Calculated properties

Crystal; Space group; Theory; Remark; Result
ZrTaCo2Ir2Zn2; P-4m2; DFT (r2SCAN); -; "unit cell volume (Z = 1) 116.2 Å³; volume per atom 14.52 Å³"
Mn5Co9; P3m1; DFT (PBE); doubtful; "unit cell volume 148.7 Å³; number of formula units Z 1; volume per atom 10.62 Å³"
Ni9LuGd2; R3m; DFT (r2SCAN); -; "unit cell volume (hexagonal axes) 504.0 Å³; number of formula units Z 3; volume per atom 14.00 Å³"
Co2YSiAs; I4mm; hybrid DFT (HSE06); -; "unit cell volume 150.6 Å³; number of formula units Z 2; volume per atom 15.06 Å³"
CuNi3Y2; P6_3/mmc; DFT (r2SCAN); -; "unit cell volume 185.8 Å³; number of atoms in the cell 12"
NaH2AlCO5; Imma; PBE+D3(BJ); -; "unit cell volume 396.1 Å³; number of formula units Z 4"
NaTl2CrCl6; P-3m1; CHGNet 0.3.0 (machine-learned potential); -; "unit cell volume 312.1 Å³; number of formula units Z 1"
In3Al4As7; R3m; r²SCAN+rVV10+SOC; -; "unit cell volume (hexagonal axes) 1046 Å³; number of atoms in the cell 42"
AcLa; P4/mmm; MACE-MPA-0 (machine-learned potential); -; unit cell volume (2 atoms) 82.13 Å³
Sr3As2; P-3m1; DFT (r2SCAN); doubtful: it relaxed to a cell whose proportions differ from the given one's by over 8%; "unit cell volume (Z = 1) 167.8 Å³; volume per atom 33.56 Å³"
Ag5Zn3La2; C2; PET-OMat-S (machine-learned potential); -; unit cell volume (20 atoms) 440.9 Å³
SrCaO2; P4/mmm; rigid-ion Morse (force field); -; "unit cell volume 61.35 Å³; number of formula units Z 1; volume per atom 15.34 Å³"
AlPtTh; P-62m; DFT (r2SCAN); -; unit cell volume (Z = 3) 192.3 Å³
In2AlSbAs2; Cm; PET-OMAD-S (machine-learned potential); -; "unit cell volume 338.7 Å³; number of formula units Z 2"
FeLa4Sb2Se10; Pbcm; hybrid DFT (HSE06); -; unit cell volume (Z = 4) 1735 Å³
Nb2ScLuSi2; P4mm; PET-MAD-S 1.6 (machine-learned potential); -; "unit cell volume 114.4 Å³; number of formula units Z 1; volume per atom 19.07 Å³"
Ba2Nd2Cd2H; P-4m2; r²SCAN+rVV10; -; "unit cell volume 226.2 Å³; number of formula units Z 1"
MgZn3SeS2Te; Amm2; PET-MAD-S 1.6 (machine-learned potential); -; "unit cell volume (16 atoms) 373.2 Å³; volume per atom 23.33 Å³"
ZnRh2Mo; P4/mmm; HISS; -; unit cell volume (Z = 1) 54.67 Å³
Al2ScInN4; P3m1; DFT (r2SCAN); -; "unit cell volume 101.2 Å³; number of formula units Z 1"
ZnHgSe2; P6_3mc; PET-MAD-S 1.6 (machine-learned potential); -; "unit cell volume 208.8 Å³; number of formula units Z 2"
BiK2LiBr6; R3; WC; -; unit cell volume (hexagonal axes, Z = 3) 973.1 Å³
SrCu4Zn2; P21/c; DFT (r2SCAN); -; "unit cell volume 441.0 Å³; number of formula units Z 4; volume per atom 15.75 Å³"
BaSrSbCl; R3m; PBEsol+D3(BJ); -; unit cell volume (hexagonal axes, Z = 3) 404.1 Å³